According to DFT (r2SCAN), the Sc-Pt-Ga compound Sc₃Pt₂Ga (space group #71) has a cell volume (Z = 2) of 224.4 Å³.